Computed values

formula & symmetry & functional & result \\
\hline
ZrSi2O6 & C2/c, monoclinic & r2SCAN meta-GGA & electron Frohlich coupling 7.46; mean longitudinal polar phonon 87 meV \\
MgZn3(CO3)4 & R-3 & r2SCAN meta-GGA & electron Frohlich coupling 3.26; electron polaron binding 200 meV; electron polaron mass 1.8 m_e; mean longitudinal polar phonon 61 meV \\
Ga3VO7 & R3m, rhombohedral & r2SCAN meta-GGA & electron Frohlich coupling 6.02; hole Frohlich coupling 3.46; hole polaron binding 259 meV; hole polaron mass 5.2 m_e; mean longitudinal polar phonon 71 meV \\
ordered Mg0.5Hg0.5S & Cm, monoclinic & r2SCAN meta-GGA & electron Frohlich coupling 0.994; electron polaron binding 27 meV; electron polaron mass 0.24 m_e; hole Frohlich coupling 2.04; hole polaron binding 58 meV; hole polaron mass 1.2 m_e \\
AgTeS & P1, triclinic & r2SCAN+rVV10 and r2SCAN & electron Frohlich coupling 0.564; electron polaron binding 11 meV; electron polaron mass 0.27 m_e; hole Frohlich coupling 0.786; hole polaron binding 15 meV; hole polaron mass 0.49 m_e \\
barium nitridoborate (Ba3B2N4) & P212121, orthorhombic & r2SCAN meta-GGA & electron Frohlich coupling 4.09; electron polaron binding 168 meV; hole Frohlich coupling 10.4; mean longitudinal polar phonon 38 meV \\
Y3AgO6 & P-1, triclinic & r2SCAN meta-GGA & electron Frohlich coupling 2.90; electron polaron binding 178 meV; electron polaron mass 3.4 m_e; mean longitudinal polar phonon 59 meV \\
ordered Sb2Se1.5S1.5 & P21/m, monoclinic & r2SCAN+rVV10 and r2SCAN & electron Frohlich coupling 1.46; electron polaron binding 31 meV; hole Frohlich coupling 1.60; hole polaron binding 36 meV; hole polaron mass 1.3 m_e; mean longitudinal polar phonon 22 meV \\
dipotassium triselenide (K2Se3) & Cmc21, orthorhombic & r2SCAN+rVV10 and r2SCAN & electron Frohlich coupling 1.45; electron polaron binding 28 meV; electron polaron mass 0.70 m_e; hole Frohlich coupling 2.28; hole polaron binding 45 meV; hole polaron mass 2.5 m_e \\
MgGa2SnN4 & I-42m, tetragonal & r2SCAN meta-GGA & electron Frohlich coupling 0.390; electron polaron binding 33 meV; electron polaron mass 0.18 m_e; hole Frohlich coupling 1.17; hole polaron binding 101 meV; hole polaron mass 1.6 m_e \\
cubic zirconium(IV) oxide & - & r2SCAN meta-GGA & electron Frohlich coupling 2.10; electron polaron binding 178 meV; electron polaron mass 1.5 m_e; hole Frohlich coupling 2.17; hole polaron binding 184 meV; hole polaron mass 1.4 m_e \\
AgMgVO4 & Pnma & r2SCAN meta-GGA & electron Frohlich coupling 4.02; electron polaron binding 181 meV; electron polaron mass 4.5 m_e; hole Frohlich coupling 6.28; mean longitudinal polar phonon 42 meV \\